{"compound": "YHfRu2", "space_group": "No. 123", "method": "DFT-r2SCAN", "ΔE_hull [meV atom⁻¹]": 60, "cohesive energy [eV per atom]": 6.31, "electronic density of states at the Fermi level N(E_F) [per eV per atom]": 0.37, "unrenormalised electronic heat capacity coefficient [mJ/(mol K²)]": 3.52, "ρ [g/cm³]": 10.82, "E_form (SOC) [eV per atom]": -0.546}
{"compound": "La2YTe4", "space_group": "No. 122", "method": "r²SCAN+rVV10", "ΔE_hull [meV atom⁻¹]": 52, "cohesive energy [eV per atom]": 5.02, "electronic density of states at the Fermi level N(E_F) [per eV per atom]": 0.80, "unrenormalised electronic heat capacity coefficient [mJ/(mol K²)]": 13.23, "ρ [g/cm³]": 6.71, "E_form (SOC) [eV per atom]": -1.750}
{"compound": "SrNiAsH", "space_group": "No. 129", "method": "DFT-r2SCAN", "ΔE_hull [meV atom⁻¹]": 0.0, "cohesive energy [eV per atom]": 3.65, "electronic density of states at the Fermi level N(E_F) [per eV per atom]": 0.42, "unrenormalised electronic heat capacity coefficient [mJ/(mol K²)]": 3.96, "ρ [g/cm³]": 5.36}
{"compound": "La2Cu2Al", "space_group": "Immm", "method": "DFT-r2SCAN", "ΔE_hull [meV atom⁻¹]": 9, "cohesive energy [eV per atom]": 4.14, "electronic density of states at the Fermi level N(E_F) [per eV per atom]": 1.00, "unrenormalised electronic heat capacity coefficient [mJ/(mol K²)]": 11.80, "ρ [g/cm³]": 6.38}
{"compound": "Ba3Zn2Sn2", "space_group": "No. 12", "method": "DFT-r2SCAN", "ΔE_hull [meV atom⁻¹]": 90, "cohesive energy [eV per atom]": 2.77, "electronic density of states at the Fermi level N(E_F) [per eV per atom]": 0.50, "unrenormalised electronic heat capacity coefficient [mJ/(mol K²)]": 8.33, "ρ [g/cm³]": 5.27, "E_form (SOC) [eV per atom]": -0.542}
{"compound": "VMnIrGa", "space_group": "No. 119", "method": "DFT-r2SCAN", "ΔE_hull [meV atom⁻¹]": 40, "cohesive energy [eV per atom]": 4.90, "electronic density of states at the Fermi level N(E_F) [per eV per atom]": 0.55, "unrenormalised electronic heat capacity coefficient [mJ/(mol K²)]": 5.20, "ρ [g/cm³]": 11.12, "E_form (SOC) [eV per atom]": -0.435}
{"compound": "NiCoTe6", "space_group": "R-3", "method": "DFT-r2SCAN", "ΔE_hull [meV atom⁻¹]": 117, "cohesive energy [eV per atom]": 2.91, "electronic density of states at the Fermi level N(E_F) [per eV per atom]": 0.59, "unrenormalised electronic heat capacity coefficient [mJ/(mol K²)]": 11.04, "ρ [g/cm³]": 7.72, "E_form (SOC) [eV per atom]": -0.038}
{"compound": "TiVRh6", "space_group": "No. 123", "method": "DFT-r2SCAN", "ΔE_hull [meV atom⁻¹]": 0.0, "cohesive energy [eV per atom]": 5.80, "electronic density of states at the Fermi level N(E_F) [per eV per atom]": 0.58, "unrenormalised electronic heat capacity coefficient [mJ/(mol K²)]": 10.96, "ρ [g/cm³]": 10.86}
{"compound": "Ni14GaGe", "space_group": "P4/mmm", "method": "DFT-r2SCAN", "ΔE_hull [meV atom⁻¹]": 29, "cohesive energy [eV per atom]": 4.59, "electronic density of states at the Fermi level N(E_F) [per eV per atom]": 1.13, "unrenormalised electronic heat capacity coefficient [mJ/(mol K²)]": 42.7, "ρ [g/cm³]": 9.24}
{"compound": "Ta4VRu5", "space_group": "No. 123", "method": "DFT-r2SCAN", "ΔE_hull [meV atom⁻¹]": 79, "cohesive energy [eV per atom]": 7.13, "electronic density of states at the Fermi level N(E_F) [per eV per atom]": 0.89, "unrenormalised electronic heat capacity coefficient [mJ/(mol K²)]": 21.0, "ρ [g/cm³]": 13.93, "E_form (SOC) [eV per atom]": -0.343}
{"compound": "Ag2ZrTi2S6", "space_group": "No. 162", "method": "DFT-r2SCAN", "ΔE_hull [meV atom⁻¹]": 62, "cohesive energy [eV per atom]": 4.75, "electronic density of states at the Fermi level N(E_F) [per eV per atom]": 0.45, "unrenormalised electronic heat capacity coefficient [mJ/(mol K²)]": 11.6, "ρ [g/cm³]": 4.59}
{"compound": "ordered Mg0.2Zn0.8Ni", "space_group": "No. 123", "method": "DFT-r2SCAN", "ΔE_hull [meV atom⁻¹]": 24, "cohesive energy [eV per atom]": 3.30, "electronic density of states at the Fermi level N(E_F) [per eV per atom]": 0.30, "unrenormalised electronic heat capacity coefficient [mJ/(mol K²)]": 1.40, "ρ [g/cm³]": 8.04}